When the (001) facet of NiCrO3(SeO4) (#4) (on: cation) is calculated with r²SCAN+U, the H2O adsorption energy at a metal or metalloid cation site is -0.98 eV, the NH3 adsorption energy at a metal or metalloid cation site is -1.43 eV and the E_ads(H2O) − E_ads(NH3) on a metal or metalloid ion is 0.45 eV.